Simulation summary

Formula, Space group, Case, Theory, Result
Tl3BiCl6, P42/m, holes, r²SCAN with spin–orbit coupling, maximum power factor divided by relaxation time at room temperature 8.4 ×10¹⁰ W/(m K² s); maximum power factor divided by relaxation time at 600 K 16 ×10¹⁰ W/(m K² s); maximum power factor divided by relaxation time at 900 K 19 ×10¹⁰ W/(m K² s)
MgRuSn4, I4/mcm, -, DFT (r2SCAN), average net Bader charge per Mg atom 1.58 e; average net Bader charge per Ru atom -1.09 e; average net Bader charge per Sn atom -0.12 e
monoclinic Sr₂Zr₃O₈, No. 12, Zr self-interstitial (Zrᵢ), hybrid DFT (HSE06), transition level (+4/+3) above E_v 3.92 eV; transition level (+4/+3) below E_c 1.59 eV; donor level (+1/0) above E_v 4.86 eV; donor level (+1/0) below E_c 0.64 eV; acceptor level (0/−1) above E_v 5.20 eV; acceptor level (0/−1) below E_c 0.30 eV
Ti4Ir, I4/m, -, DFT (r2SCAN), frequency of the lowest Γ-point optical mode (negative values denote imaginary frequencies) 148.7 cm⁻¹